First-principles data

HSE gives Rb2PuBr6 (Fm-3m) a calculated energy gap of 2.32 eV.
HSE gives CdCN₂ (R-3m) a calculated minimum vertical gap between the valence and conduction bands of 3.75 eV and a calculated band gap including spin-orbit coupling of 3.62 eV.